First-principles data

| formula | symmetry | theory | result |
|---|---|---|---|
| tetragonal PrNi4As2 | P42/mnm | r2SCAN, harmonic | r²SCAN maximum phonon frequency ω_max 255 cm⁻¹; lowest r2SCAN phonon frequency at zone-boundary points q = G/2 (negative if imaginary) 63 cm⁻¹; ratio of the frequencies just above and just below the lowest phonon gap in r2SCAN (1 for a gapless spectrum) 1; C_V per unit volume at 298 K (r²SCAN, harmonic) 2.686 MJ/(m³·K) |
| Y2Ni3Si5 | Ibam | r2SCAN, harmonic | r²SCAN maximum phonon frequency ω_max 415 cm⁻¹; lowest r2SCAN phonon frequency at zone-boundary points q = G/2 (negative if imaginary) 75 cm⁻¹; ratio of the frequencies just above and just below the lowest phonon gap in r2SCAN (1 for a gapless spectrum) 1.03; C_V per unit volume at 298 K (r²SCAN, harmonic) 2.448 MJ/(m³·K) |
| orthorhombic Lu4MgGe4 | Pnma | r2SCAN, harmonic | r²SCAN maximum phonon frequency ω_max 291 cm⁻¹; lowest r2SCAN phonon frequency at zone-boundary points q = G/2 (negative if imaginary) 26 cm⁻¹; ratio of the frequencies just above and just below the lowest phonon gap in r2SCAN (1 for a gapless spectrum) 1.06; RMS displacement of Ge along one axis at 0 K (r2SCAN) 0.0416 Å; germanium phonon band centre ω_av (r2SCAN) 155 cm⁻¹; mean force constant of Ge (r2SCAN) 113 N/m |
| orthorhombic Ba4PtZn3 | Pmm2 | r2SCAN, harmonic | r²SCAN maximum phonon frequency ω_max 150 cm⁻¹; lowest r2SCAN phonon frequency at zone-boundary points q = G/2 (negative if imaginary) 15 cm⁻¹; ratio of the frequencies just above and just below the lowest phonon gap in r2SCAN (1 for a gapless spectrum) 1; RMS displacement of Zn along one axis at 0 K (r2SCAN) 0.0558 Å; zinc phonon band centre ω_av (r2SCAN) 101 cm⁻¹; mean force constant of Zn (r2SCAN) 43 N/m |